Task: estimate the PET-OMat-S (machine-learned potential) result for PbSi5 (No. 2).
Answer: unit cell volume 278.6 Å³, number of formula units Z 2 and volume per atom 23.22 Å³

Task: estimate the rSCAN result for MgZrRuRh (No. 216).
Answer: volume of the conventional unit cell 257.3 Å³, number of formula units Z 4 and volume per atom 16.08 Å³